Formula & Space group & Functional & Result \\
\hline
niobium indium carbide MAX phase & - & LDA & unit cell volume 120.5 Å³; number of atoms in the cell 8 \\
LiAg$_2$VO$_4$ & #31 & r2SCAN & volume of the unit cell 210.9 Å³; number of formula units Z 2 \\
LiFe$_2$P$_2$ & #139 & PBE & unit cell volume 127.5 Å³; number of formula units Z 2 \\
Ba$_2$YTaO$_6$ (barium yttrium tantalate) & #87 & r2SCAN & volume of the unit cell (20 atoms) 301.8 Å³ \\